At the r2SCAN+rVV10 level, Sr3SiO in Imma shows a first-neighbor distance r(Sr–O) of 2.53 Å and a first-neighbor distance r(Sr–Si) of 3.17 Å.
At the r²SCAN level, tetragonal Rh₄Mg₃Pu in P4/mmm, #123 shows a first-neighbor distance r(Mg–Rh) of 2.74 Å and a first-neighbor distance r(Pu–Rh) of 2.77 Å.
According to r2SCAN+rVV10, GdH2Br in R-3m has a first-neighbor distance r(Gd–H) of 2.20 Å and a first-neighbor distance r(Gd–Br) of 2.93 Å.
According to r2SCAN+rVV10, monoclinic NpPb₂K₃S₆ in C2/m, #12 has a first-neighbor distance r(Np–S) of 2.62 Å, a first-neighbor distance r(Pb–S) of 2.94 Å and a first-neighbor distance r(K–S) of 3.11 Å.
According to r²SCAN, tetragonal Pd₉VSb₂ in P4/mmm, #123 has a distance between nearest palladium atoms of 2.74 Å, a first-neighbor distance r(V–Pd) of 2.74 Å and a first-neighbor distance r(Pd–Sb) of 2.81 Å.
At the r²SCAN level, cubic Co₆Mg₂C in Fm-3m, #225 shows a first-neighbor distance r(Co–C) of 1.91 Å and a first-neighbor distance r(Mg–Co) of 2.62 Å.
At the r2SCAN+rVV10 level, monoclinic YErCl₃ in C2/m, #12 shows a first-neighbor distance r(Er–Cl) of 2.66 Å and a first-neighbor distance r(Y–Cl) of 2.74 Å.
According to r²SCAN, MnPd3As2 in P-1 has a first-neighbor distance r(Pd–As) of 2.50 Å and a first-neighbor distance r(Mn–As) of 2.52 Å.
At the r²SCAN level, FeRh2Pt8 in C2/m shows a first-neighbor distance r(Fe–Pt) of 2.70 Å, a distance between nearest platinum atoms of 2.70 Å and a first-neighbor distance r(Rh–Pt) of 2.72 Å.
At the r2SCAN+rVV10 level, C10H2F6 in P21/c shows a first-neighbor distance r(C–H) of 1.08 Å, a first-neighbor distance r(C–F) of 1.33 Å and a distance between nearest carbon atoms of 1.36 Å.
At the r2SCAN+rVV10 level, Cs2BeSnTe4 in Fddd shows a first-neighbor distance r(Be–Te) of 2.52 Å, a first-neighbor distance r(Sn–Te) of 2.73 Å and a first-neighbor distance r(Cs–Te) of 3.90 Å.
According to r²SCAN, NaZn4As3 in R-3m has a first-neighbor distance r(Zn–As) of 2.44 Å and a first-neighbor distance r(Na–As) of 3.09 Å.
According to r2SCAN+rVV10, rhombohedral AlAgBa₂ in R3m, #160 has a first-neighbor distance r(Ag–Al) of 2.75 Å, a first-neighbor distance r(Ba–Ag) of 3.48 Å and a first-neighbor distance r(Ba–Al) of 3.48 Å.
According to r2SCAN+rVV10, rhombohedral BiCsSeS in R3m, #160 has a first-neighbor distance r(Bi–S) of 2.87 Å, a first-neighbor distance r(Bi–Se) of 2.95 Å and a first-neighbor distance r(Cs–S) of 3.45 Å.
According to r²SCAN, trigonal Sn₂Au₆Sr₃Si in P-3m1, #164 has a first-neighbor distance r(Au–Si) of 2.45 Å, a first-neighbor distance r(Au–Sn) of 2.72 Å and a first-neighbor distance r(Sr–Au) of 3.27 Å.
At the r²SCAN level, Zr3CoRu2 in P4/mmm shows a first-neighbor distance r(Zr–Co) of 2.79 Å and a first-neighbor distance r(Zr–Ru) of 2.81 Å.
At the r2SCAN+rVV10 level, tetragonal TiRb₂Br₂Cl₄ in I4/mmm, #139 shows a first-neighbor distance r(Ti–Cl) of 2.34 Å, a first-neighbor distance r(Ti–Br) of 2.52 Å and a first-neighbor distance r(Rb–Br) of 3.55 Å.
According to r²SCAN, rhombohedral Zn₈RuY₃ in R3m, #160 has a distance between nearest zinc atoms of 2.56 Å, a first-neighbor distance r(Y–Ru) of 2.83 Å and a first-neighbor distance r(Y–Zn) of 2.94 Å.
According to r²SCAN, Sc3CSb in Pm-3m has a first-neighbor distance r(Sc–C) of 2.26 Å and a first-neighbor distance r(Sc–Sb) of 3.19 Å.
At the r2SCAN+rVV10 level, ReBr2Cl2 in C2/m shows a first-neighbor distance r(Re–Cl) of 2.30 Å and a first-neighbor distance r(Re–Br) of 2.47 Å.
According to r2SCAN+rVV10, rhombohedral Bi₂ScSr in R-3m, #166 has a first-neighbor distance r(Sc–Bi) of 3.02 Å and a first-neighbor distance r(Sr–Bi) of 3.37 Å.
According to r²SCAN, cubic AlPtNiMg in F-43m, #216 has a first-neighbor distance r(Mg–Ni) of 2.61 Å, a first-neighbor distance r(Mg–Pt) of 2.61 Å and a first-neighbor distance r(Ni–Al) of 2.61 Å.
At the r2SCAN+rVV10 level, BaBi3Sb in P-1 shows a distance between nearest antimony atoms of 2.92 Å, a first-neighbor distance r(Bi–Sb) of 3.03 Å, a distance between nearest bismuth atoms of 3.11 Å and a first-neighbor distance r(Ba–Sb) of 3.49 Å.
At the r2SCAN+rVV10 level, triclinic C₅H₁₀N₂S₅ in P-1, #2 shows a first-neighbor distance r(H–N) of 1.02 Å, a first-neighbor distance r(C–H) of 1.09 Å, a first-neighbor distance r(C–N) of 1.31 Å and a first-neighbor distance r(C–S) of 1.66 Å.
According to r2SCAN+rVV10, CoTaTe5 in Cmcm has a first-neighbor distance r(Co–Te) of 2.51 Å and a first-neighbor distance r(Ta–Te) of 2.78 Å.
According to r²SCAN, tetragonal CrMgON in P4/mmm, #123 has a first-neighbor distance r(Cr–N) of 2.03 Å and a first-neighbor distance r(Mg–O) of 2.03 Å.
According to r2SCAN+rVV10, YFe in R-3m has a distance between nearest iron atoms of 2.34 Å and a first-neighbor distance r(Y–Fe) of 2.84 Å.
At the r2SCAN+rVV10 level, monoclinic AcSr₂NaTe₄ in P2/m, #10 shows a first-neighbor distance r(Na–Te) of 3.27 Å, a first-neighbor distance r(Ac–Te) of 3.29 Å and a first-neighbor distance r(Sr–Te) of 3.31 Å.
According to r²SCAN, tetragonal Zn₃PdNi₂ in P4/mmm, #123 has a first-neighbor distance r(Ni–Zn) of 2.48 Å and a first-neighbor distance r(Pd–Zn) of 2.64 Å.
At the r2SCAN+rVV10 level, hexagonal Ni₃GeTe₂ in P6₃/mmc, #194 shows a first-neighbor distance r(Ni–Ge) of 2.25 Å and a first-neighbor distance r(Ni–Te) of 2.57 Å.
At the r²SCAN level, tetragonal GaAgPd₆ in P4/mmm, #123 shows a first-neighbor distance r(Pd–Ga) of 2.69 Å, a distance between nearest palladium atoms of 2.69 Å and a first-neighbor distance r(Pd–Ag) of 2.80 Å.
According to r²SCAN, orthorhombic BiLa₃O₇ in Cmcm, #63 has a first-neighbor distance r(Bi–O) of 2.09 Å and a first-neighbor distance r(La–O) of 2.36 Å.